Calculated properties

SrRhBi in Pnma by r2SCAN+rVV10 => unscreened plasma frequency 3.20 eV, rms Fermi velocity ⟨v_F²⟩^(1/2) 4.16 ×10⁵ m/s, product of resistivity and mean free path 20.8 ×10⁻¹⁶ Ω m², smallest intraband plasma frequency 2.75 eV, ħω_p (max) 3.70 eV, ρλ product along the best axis 16.4 ×10⁻¹⁶ Ω m²
tetragonal TiMnCo₂ in #123 by r²SCAN => unscreened plasma frequency 3.43 eV, rms Fermi velocity ⟨v_F²⟩^(1/2) 5.08 ×10⁵ m/s, product of resistivity and mean free path 21.9 ×10⁻¹⁶ Ω m², smallest intraband plasma frequency 2.93 eV, ħω_p (max) 3.65 eV, ρλ product along the best axis 19.7 ×10⁻¹⁶ Ω m²
monoclinic La₂RuCu in #11 by r²SCAN => unscreened plasma frequency 3.55 eV, rms Fermi velocity ⟨v_F²⟩^(1/2) 4.58 ×10⁵ m/s, product of resistivity and mean free path 18.5 ×10⁻¹⁶ Ω m², smallest intraband plasma frequency 2.85 eV, ħω_p (max) 4.01 eV, ρλ product along the best axis 14.5 ×10⁻¹⁶ Ω m²
orthorhombic Sr₂PdAuAl₄ in #38 by r²SCAN => unscreened plasma frequency 4.32 eV, rms Fermi velocity ⟨v_F²⟩^(1/2) 6.21 ×10⁵ m/s, product of resistivity and mean free path 17.4 ×10⁻¹⁶ Ω m², smallest intraband plasma frequency 3.64 eV, ħω_p (max) 4.88 eV, ρλ product along the best axis 14.6 ×10⁻¹⁶ Ω m²
hexagonal Ag₃Ni₂O₄ in #194 by r²SCAN => unscreened plasma frequency 2.95 eV, rms Fermi velocity ⟨v_F²⟩^(1/2) 2.96 ×10⁵ m/s, product of resistivity and mean free path 21.0 ×10⁻¹⁶ Ω m², smallest intraband plasma frequency 1.09 eV, ħω_p (max) 3.53 eV, ρλ product along the best axis 15.0 ×10⁻¹⁶ Ω m²
trigonal TiPdZn in #164 by r²SCAN => unscreened plasma frequency 2.80 eV, rms Fermi velocity ⟨v_F²⟩^(1/2) 3.64 ×10⁵ m/s, product of resistivity and mean free path 23.9 ×10⁻¹⁶ Ω m², smallest intraband plasma frequency 2.69 eV, ħω_p (max) 2.85 eV, ρλ product along the best axis 23.1 ×10⁻¹⁶ Ω m²
tetragonal CrRh₅Ir₂ in #139 by r²SCAN => unscreened plasma frequency 7.11 eV, rms Fermi velocity ⟨v_F²⟩^(1/2) 5.25 ×10⁵ m/s, product of resistivity and mean free path 5.56 ×10⁻¹⁶ Ω m², smallest intraband plasma frequency 6.57 eV, ħω_p (max) 7.36 eV, ρλ product along the best axis 5.25 ×10⁻¹⁶ Ω m²
tetragonal Pd₄Pt₄Sb in #139 by r²SCAN => unscreened plasma frequency 5.01 eV, rms Fermi velocity ⟨v_F²⟩^(1/2) 4.01 ×10⁵ m/s, product of resistivity and mean free path 9.08 ×10⁻¹⁶ Ω m², smallest intraband plasma frequency 4.80 eV, ħω_p (max) 5.41 eV, ρλ product along the best axis 7.79 ×10⁻¹⁶ Ω m²